First-principles data

BiClO2Sr in P21/m | HSE06 | ΔHf -2.06 eV per atom
ordered Sr0.5Ca0.5Cd in Amm2 | HSE06 (remark: doubtful: it includes the strain energy of another functional's geometry) | ΔHf -0.28 eV per atom
Fe3MnNaO12W2 in R3 | r²SCAN+U | ΔHf -1.93 eV per atom
Co2Fe in C2/m | r2SCAN | ΔHf -0.12 eV per atom
Ag4CaP2 in Cmmm | r2SCAN | ΔHf -0.35 eV per atom
Ca2Pt2Zn in Immm | r2SCAN | ΔHf -0.95 eV per atom
Au3B2Yb in P6/mmm | PBEsol (remark: doubtful: two programs disagree under PBEsol) | ΔHf 0.05 eV per atom
La5Si3 in I4/mcm | rVV10 | ΔHf -0.54 eV per atom
Cu2GeS2Se in Cc | PET-OMAD-S (machine-learned potential) | ΔHf -0.32 eV per atom
Al2AuYZn in I4mm | PET-MAD-S 1.6 (machine-learned potential) | ΔHf -0.63 eV per atom
ordered Cd0.25Zn0.75Se in I-42m | PET-MAD-S 1.6 (machine-learned potential) | ΔHf -0.84 eV per atom
ordered CdTe0.75Se0.25 in Cm | PET-OMat-S (machine-learned potential) | ΔHf -0.49 eV per atom
IrLuSi in Pnma | r2SCAN | ΔHf -1.18 eV per atom
CrSe8Ti4 in C2/m | r2SCAN | ΔHf -1.26 eV per atom
Cu2NiWS5 in P-421m | r²SCAN+rVV10 | ΔHf -0.48 eV per atom
B6In2N5P3 in P3m1 | LDA (remark: doubtful: it includes the strain energy of another functional's geometry) | ΔHf -0.21 eV per atom